When Sc5Ni2Sb (space group I4/mcm, #140) is calculated with r²SCAN, the resistivity–mean free path product along the worst axis is 34.6 ×10⁻¹⁶ Ω m² and the spin polarization of the current is 0.0 %. When Y3Ni4Cu2 (space group C2/m, #12) is calculated with r²SCAN, the resistivity–mean free path product along the worst axis is 29.1 ×10⁻¹⁶ Ω m². We ran r²SCAN on Pt3B2 (space group R-3c, #167) and found that its resistivity–mean free path product along the worst axis is 20.8 ×10⁻¹⁶ Ω m². We ran r2SCAN+U on AgCuIrO4 (space group Imma, #74) and found that its resistivity–mean free path product along the worst axis is 55.3 ×10⁻¹⁶ Ω m² and its spin polarization of the current is -91 %. When CaGaBi2 (space group P4/mmm, #123) is calculated with r2SCAN+rVV10, the resistivity–mean free path product along the worst axis is 25.2 ×10⁻¹⁶ Ω m². When Zr2O (space group P-3m1) is calculated with r²SCAN, the resistivity–mean free path product along the worst axis is 24.9 ×10⁻¹⁶ Ω m². When PtIn3Ga3Ge2 (space group P-62m, #189) is calculated with r²SCAN, the resistivity–mean free path product along the worst axis is 13.9 ×10⁻¹⁶ Ω m². We ran r²SCAN on LaPt2ZnGa2 (space group P-3m1) and found that its resistivity–mean free path product along the worst axis is 40.3 ×10⁻¹⁶ Ω m². We ran r²SCAN on SrPdO2 (space group Cmme, #67) and found that its resistivity–mean free path product along the worst axis is 137 ×10⁻¹⁶ Ω m². We ran r²SCAN on CoGe4 (space group P3121, #152) and found that its resistivity–mean free path product along the worst axis is 87.9 ×10⁻¹⁶ Ω m². We ran r²SCAN on Mg8InAl2 (space group Imm2, #44) and found that its resistivity–mean free path product along the worst axis is 14.7 ×10⁻¹⁶ Ω m². We ran r²SCAN on BaSrSn6 (space group P-6m2, #187) and found that its resistivity–mean free path product along the worst axis is 47.4 ×10⁻¹⁶ Ω m².